compound  space group  system  theory  remark  E$_f$ [eV per atom]  observed
Sr$_2$Rh$_3$Zn  R$\bar{3}$m, no. 166  -  DFT (r2SCAN)  -  -0.36  -
La$_2$Pd$_{11}$Ga$_3$Th$_4$O$_{10}$  P4mm, no. 99  -  DFT (r2SCAN)  -  -2.28  -
BeMg3Te3S  Cm  -  DFT (PBEsol)  -  -0.82  -
Hf$_2$Nb$_2$VN$_5$  P3m1, no. 156  -  DFT (PBEsol)  -  -1.34  -
Mg2Nb2Ti  I4/mmm  -  optB88-vdW  doubtful: it includes the strain energy of another functional's geometry  0.13  -
Cu$_2$CdSnTeSe$_3$  Cm, no. 8  -  r2SCAN+rVV10  -  -0.38  -
Al$_6$AsN$_5$  P31m, no. 157  -  DFT (PBEsol)  -  -1.15  -
VCo$_4$Si$_5$  P3m1, no. 156  -  MACE-MPA-0 (machine-learned potential)  -  -0.35  -
TiV3N4  P63/mmc  -  DFT (r2SCAN)  -  -1.42  -
C$_{15}$H$_{16}$F$_3$NO$_4$  P$\bar{1}$, no. 2  -  r2SCAN+rVV10  -  -0.44  -
ZnSiO$_3$  Ibam, no. 72  -  DFT (r2SCAN)  -  -2.45  ZnSiO3 (phase not stated): formation enthalpy = -1262 kJ/mol
FeO  Fm$\bar{3}$m, no. 225  -  vdW-DF2  -  -1.13  formation enthalpy = -272 kJ/mol
PrRuSi  P4/nmm, no. 129  -  DFT (r2SCAN)  -  -0.82  -
Cd$_2$ThS$_4$  Cmmm, no. 65  -  DFT (r2SCAN)  -  -1.29  -
ordered Mg$_{0.5}$Cd$_{0.5}$Ga$_2$S$_4$  P$\bar{4}$, no. 81  -  DFT (r2SCAN)  -  -0.96  -
In$_2$Te$_5$  I4/m, no. 87  -  DFT (PBEsol)  -  -0.20  In2Te5 (phase not stated): formation enthalpy = -191.7 kJ/mol
rock-salt PbTe  Fm-3m  -  DFT (r2SCAN)  -  -0.51  formation enthalpy = -70.8 kJ/mol (cubic)
BaV2Cl6  P-31m  -  r2SCAN+U+rVV10  -  -2.01  -
Sr$_2$In$_2$Bi$_2$P  C2/m, no. 12  -  r2SCAN+rVV10  -  -0.68  -
TlCd$_5$O(OH)$_6$F$_5$  P1, no. 1  -  r2SCAN+rVV10  -  -1.56  -
Er$_3$FeSi$_3$  C2/m, no. 12  -  DFT (r2SCAN)  -  -0.77  -
ZrTi$_2$Si$_2$  P4/mbm, no. 127  -  PET-OMAD-S (machine-learned potential)  -  -0.83  -
Ir$_{0.083}$Bi$_{1.917}$Te$_3$  R$\bar{3}$m, no. 166  statistically disordered mixed crystal  r2SCAN+rVV10  -  -0.26  -
TlSbO4  P2/c  -  DFT (r2SCAN)  -  -1.24  -
Ta3Mo7  C2/m  -  DFT (r2SCAN)  -  -0.14  -
LiH  Fm$\bar{3}$m, no. 225  -  BEEF-vdW, with its ensemble's spread  -  -0.43  formation enthalpy = -91 kJ/mol (NaCl type, 298 K)
Ta3V3Pt2  R32  -  SCAN+rVV10  doubtful: it includes the strain energy of another functional's geometry  -0.60  -
Zr$_4$Co$_2$In$_3$Ga$_2$  P2/m, no. 10  -  DFT (r2SCAN)  -  -0.44  -
spinel HgCr$_2$O$_4$  -  -  r2SCAN+U  -  -1.82  -
Mn$_2$AlC  R3m, no. 160  -  DFT (r2SCAN)  -  -0.18  -
LiCa$_3$OsO$_6$  R$\bar{3}$c, no. 167  -  optB86b-vdW  -  -2.48  -
Ti$_6$CoAl$_2$  P$\bar{6}$2m, no. 189  -  DFT (r2SCAN)  -  -0.30  -